First-principles data

Task: estimate the LDA result for monoclinic Sc5SbSe4Te5 (Cm, no. 8).
Answer: cell volume V 790.9 Å³ and number of formula units Z 2

Task: estimate the r2SCAN+rVV10 result for hexagonal mercury indium selenide (HgIn2Se2) (P-6m2, no. 187).
Answer: conventional cell volume (Z = 1) 153.6 Å³

Task: estimate the SevenNet-0 (machine-learned potential) result for trigonal CMn2 (P-3m1, no. 164).
Answer: cell volume (Z = 1) 30.80 Å³

Task: estimate the r2SCAN result for NiAs-type TiS.
Answer: cell volume V (Z = 2) 59.28 Å³